First-principles data

At the r2SCAN level, orthorhombic Ca3AgGa (Cmcm) shows a volume of 28.2 Å³/atom.
At the r²SCAN+rVV10 level, thortveitite-type Sc2Ge2O7 shows a volume of 12.4 Å³/atom.
At the r2SCAN level, trigonal Sc3AuZn2 (P-3m1) shows a bulk modulus of 93 GPa.
According to r2SCAN, interfacial C occupying an Ge-or-Si site in the C49-TiSi2(010)/Si0.5Ge0.5(001) contact (1.62 x 10^14 cm^-2) (remark: another sort of site lies lower; a lone dopant may differ; an idealized interface; this method failed its lab check) has an energy relative to the main interface site (as an interstitial, in the interface) of -0.65 eV, an energy relative to the main interface site (in place of Si, in the first atomic layer of C49-TiSi2) of 0.00 eV, an energy relative to the main interface site (in place of Si, in the interior of C49-TiSi2) of 0.75 eV and an energy relative to the main interface site (as an interstitial, in the interior of C49-TiSi2) of 0.95 eV.
At the r²SCAN+rVV10 level, TeO2 (Ia-3) shows a net magnetic moment of 0.00 μB/atom.
According to HSE06, tetragonal K2NaGeOF5 (I4mm) (under biaxial strain of +0.75% in the (110) plane) has a calculated smallest direct gap of 5.325 eV, a hole mass (harmonic mean over directions) of 2.886 m_e, an energy relative to the unstrained cell of 0.140 meV/atom and a mean in-plane stress, positive in tension of 0.574 GPa.
According to PET-OMAD-S (machine-learned potential), In(Al) in tetragonal V2Rh9Al (P4/mmm) (1 out of 4) has a substitution energy of 1.40 eV.
At the r2SCAN level, orthorhombic FeCoB2 (Pmc21) shows a density of 7.27 g/cm³, an energy above competing phases of 41 meV/atom and a states at Fermi level of 0.32 per eV per atom.